Computed values

## Ca2MnS3 (Pnma)
r²SCAN results
largest on-site spin moment (sphere-integrated): 4.05 Bohr magnetons
relative energy of the lowest-lying non-altermagnetic spin structure (lowest altermagnet taken as zero): -73 meV per magnetic atom

## AuRh₆Nb₅ (#71)
r²SCAN results
n(Nb 4d) per atom summed over filled states: 4.1
centre of gravity of the occupied Nb 4d states with respect to the Fermi energy: -2.55 eV
n(Rh 4d) per atom summed over filled states: 8.2
centre of gravity of the occupied Rh 4d states with respect to the Fermi energy: -2.87 eV
n(Au 5d) per atom summed over filled states: 9.5
centre of gravity of the occupied Au 5d states with respect to the Fermi energy: -5.25 eV

## C₂₆H₂₀N₂S₆ (#2)
r2SCAN+rVV10 shifted to the HSE06 gap results
lowest photon energy with direct absorption coefficient α_dir ≥ 10 μm⁻¹: 1.76 eV
direct optical absorption coefficient α at λ = 589 nm: 24 per μm
ideal solar cell efficiency η (thickness L = 0.5 μm, direct absorption): 21.8 %

## CrNb₂B₂ (#127)
r²SCAN results
niobium 4d density of states at the Fermi energy per eV per niobium atom: 0.22
chromium 3d density of states at the Fermi energy per eV per chromium atom: 0.69
boron 2p density of states at the Fermi energy per eV per boron atom: 0.078

## OsRb₂Cl₄F₂ (#139)
r2SCAN+SOC results
remark: may be wrong, to judge by measurements
magnetocrystalline anisotropy constant: -50.4 MJ/m³
magnetic anisotropy energy (MAE): -69 meV per magnetic atom

## Ga₅Pd₂Sr (#71), substitutional sodium impurity at the strontium site (Na_Sr), 1-in-4 replacement
PBEsol results
DOS within ~0.4 eV of EF: 0.327 states/eV per atom

## Ag₂ZnSiS₄(010) on a Cu₂CdGeS₄(010) substrate
r2SCAN+rVV10 with HSE06 band edges results
valence band offset ΔEv (positive if lower in Cu₂CdGeS₄): -0.44 eV
conduction band offset ΔEc (positive if lower in Cu₂CdGeS₄): 0.84 eV

## Sc₆AsSe₃S₂ (#12)
r²SCAN results
principal component of the electric field gradient at the arsenic site: -0.32 ×10²¹ V/m²
arsenic electric field gradient (EFG) asymmetry parameter: 0.98
magnitude of e²qQ/h at the As site: 2.42 MHz
position of the highest-frequency peak in the arsenic NQR spectrum: 1.39 MHz
principal component of the electric field gradient at the sulfur site: -0.12 ×10²¹ V/m²
sulfur electric field gradient (EFG) asymmetry parameter: 0.75